At the r²SCAN level, CoMnS$_2$ (No. 156) shows a magnetic moment of 0.00 μB/formula unit.
According to r²SCAN, Sr2Bi3FeO12 (P-31m) has a magnetic moment of 0.00 μB/formula unit.
According to r²SCAN+rVV10, Cu$_2$Ga$_2$Te$_3$S (No. 5) has a magnetic moment of 0.00 μB/formula unit.
At the GGA-PBEsol level, TiReSSe$_3$ (No. 156) shows a magnetic moment of 0.48 μB/formula unit.
According to r²SCAN, CoPd (No. 166) has a magnetic moment of 2.28 μB/formula unit.
At the r²SCAN level, ZrMoSb (No. 139) shows a magnetic moment of 0.00 μB/formula unit.
According to GGA-PBE, TiReSe4 (P-6m2) has a magnetic moment of 0.47 μB/formula unit.
At the DFT-LDA level, CrSn$_3$ (No. 139) (remark: another spin order may be lower) shows a magnetic moment of 4.09 μB/formula unit.